- BaGeRuO5 (C2/c): r2SCAN mean electron mass 1.00 m_e
- BaTiPb2O6 (P4mm): mBEEF mean electron mass 0.25 m_e
- CsMnInCl6 (P312): r2SCAN+U+rVV10 mean electron mass 1.10 m_e
- CdSnO3 (Pnma): r2SCAN mean electron mass 0.20 m_e
- Na3Pa2TaN6 (C2/m): r2SCAN mean electron mass 1.20 m_e
- Rb3KW2S8 (P-3m1): r2SCAN+rVV10 mean electron mass 2.00 m_e
- Cu2FeI4 (I-42m): r2SCAN+U+rVV10 mean electron mass 12.00 m_e
- GaAsSiTe (P3m1): r2SCAN+D3(BJ) (remark: doubtful) mean electron mass 0.11 m_e